Calculated properties

Task: estimate the r2SCAN result for BeLi₂SiC₂ (space group I4̄2d).
Answer: cell volume V 198.2 Å³ and number of formula units Z 4

Task: estimate the r2SCAN result for AlCo₂Ta (space group P4/mmm).
Answer: conventional cell volume (Z = 1) 50.26 Å³

Q: What does PBE give for SnHfSr₂O₆ (space group P4/mmm)?
A: The unit cell volume (Z = 1) is 140.5 Å³.

Q: What does HSE06 give for AlPtCa (space group P6̄2m)?
A: The unit cell volume (9 atoms) is 178.1 Å³.

Task: estimate the rev-vdW-DF2 result for rocksalt RbCl (space group Fm3̄m).
Answer: cell volume V 283.5 Å³ and number of atoms in the cell 8

Task: estimate the r2SCAN result for SnC (space group R3̄m).
Answer: cell volume V (hexagonal axes, 12 atoms) 200.2 Å³

Q: What does LDA give for Fe9Co2Pt (space group P4/mmm)?
A: The volume of the conventional unit cell is 132.8 Å³ and the number of atoms in the cell is 12.

Task: estimate the r²SCAN+D3(BJ) result for Al₃InAsSb₃ (space group Amm2).
Answer: unit cell volume (16 atoms) 458.9 Å³ and volume per atom 28.68 Å³